crystal	space group	case	theory	remark	result
Li3BS3	Pnma, #62	at T = 300 K	r2SCAN	-	phonon frequency below which 50% of the heat is carried 49 1/cm; phonon frequency below which 90% of the heat is carried 118 1/cm
ZrPd5Al4	P4/mmm, #123	-	r2SCAN	-	total magnetic moment per atom 0.01 μB per atom
As2O5	P212121	-	r2SCAN	-	elastic stiffness constant C11 222 GPa; elastic stiffness constant C12 78.6 GPa; elastic stiffness constant C13 75.3 GPa; elastic stiffness constant C22 87.7 GPa; elastic stiffness constant C23 88.8 GPa; elastic stiffness constant C33 150 GPa
BaSrCu2As2	P-3m1, #164	-	HSE06	-	lowest Γ-point phonon frequency excluding acoustic modes (imaginary reported as negative) 77.84 1/cm
MgHg2WN4	I-42m, #121	-	PET-MAD-S 1.6 (machine-learned potential)	-	bulk modulus B 108 GPa
Ca5Ga2As6	Pbam	-	an independent-particle absorption spectrum (r2SCAN, shifted to HSE06's gap)	-	calculated offset of the absorption edge above Eg 0.62 eV; Δn at 589 nm 0.189; refractive index at 589 nm 3.62
PdTe2Se	P-1	-	r2SCAN+rVV10	-	(ρλ)_max (worst transport axis) 73.9 ×10⁻¹⁶ Ω m²
RaSr2PdO5	Immm, #71	-	r2SCAN	-	longest Ra–neighbour distance in the first coordination sphere 3.015 angstrom
Sc2Se2S	C2/m, #12	-	r2SCAN+SOC	The undoped crystal's own electrons and holes change the coefficient by 10 μV/K or more up to 10¹⁸ per cm³ at 900 K, and the second set's often at heavier doping and lower temperature too. Those values hang on the gap, and on giving electrons and holes the same relaxation time. r2SCAN usually makes a gap too narrow. HSE06 gives these bands a gap of 1.41 eV	Seebeck coefficient at zero doping and 600 K with 1/τ(E) ∝ DOS(E) 266 μV/K; Seebeck coefficient at zero doping and 900 K with 1/τ(E) ∝ DOS(E) 142 μV/K
MgFeP	Pnma, #62	-	r2SCAN	-	log-log slope of magnetic moment versus volume 0.89; B 92.1 GPa
KPb2UBr8	P2/m, #10	-	r2SCAN+U	-	total magnetic moment per atom 0.25 μB per atom
Cd2Sn2Sb3As	C2, #5	-	HSE06+SOC	-	undoped electrical conductivity normalised by relaxation time τ (third principal axis, 300 K) 0.17 ×10¹⁸ per Ω m s; undoped electrical conductivity normalised by relaxation time τ (third principal axis, 600 K) 0.63 ×10¹⁸ per Ω m s; undoped electrical conductivity normalised by relaxation time τ (third principal axis, 900 K) 1.3 ×10¹⁸ per Ω m s
MgAl2SiN4	I-42m	neutral Mg vacancy, Mg-rich	r2SCAN	-	unrelaxed defect formation energy 6.98 eV; change in net magnetisation 2 μ_B
K2HgO2	I4/mmm, #139	-	r2SCAN	-	electron effective mass mn* (density of states) 3.5 m_0; effective density of states for electrons at T = 300 K 1.7e+20 cm^-3; energy offset of the second conduction band from the first 1.83 eV; mh* 4.6 m_0; m*_DOS,h 8.5 m_0; NV (300 K) 6.2e+20 cm^-3
ZnCd5Se6	C2, #5	-	r2SCAN	-	cell volume per atom 24.7 Å³/atom
BaYAuSe3	Cmcm, #63	hole carriers	HSE06+SOC	-	Seebeck coefficient at 300 K and a carrier concentration of 1e+18 cm⁻³ 410 μV/K; Seebeck coefficient at 300 K and a carrier concentration of 1e+19 cm⁻³ 221 μV/K; Seebeck coefficient at 300 K and a carrier concentration of 1e+20 cm⁻³ 86 μV/K; Seebeck coefficient at 300 K and a carrier concentration of 1e+21 cm⁻³ 36 μV/K
C13H28N2O13	P1, #1	-	r2SCAN+rVV10	-	elastic stiffness constant C45 -0.4 GPa; elastic stiffness constant C46 -1.0 GPa; elastic stiffness constant C56 -1.7 GPa
Rh2Ga	P63/mmc, #194	-	r2SCAN	-	Re(ε) at 633 nm -1.5; imaginary relative permittivity (2nk) at 633 nm 30
Sr3Pt7Ag2	R-3m, #166	-	r2SCAN	-	calculated band-gap energy 0.00 eV
K2Co(H2P2O7)2·2H2O	P-1	-	r2SCAN+U	-	closest H–O contact distance 0.98 angstrom; closest P–O contact distance 1.50 angstrom; closest Co–O contact distance 2.09 angstrom; closest K–O contact distance 2.76 angstrom
Cs2MnF6	Fm-3m, #225	-	r2SCAN+U	-	bulk modulus B 19 GPa
SrCaZnSbP	Cmc21, #36	-	HSE06+SOC	-	intrinsic thermopower at 300 K 454 μV/K; intrinsic thermopower at 600 K 237 μV/K; intrinsic thermopower at 900 K 162 μV/K
ScHfAl4	F-43m, #216	-	HSE06	doubtful: it includes the strain energy of another functional's geometry	formation energy per atom -0.51 eV/atom
FrPH2	Pmmn, #59	-	r2SCAN+rVV10	-	size of the H NMR quadrupolar coupling CQ 0.122 MHz; highest H NQR frequency 0.097 MHz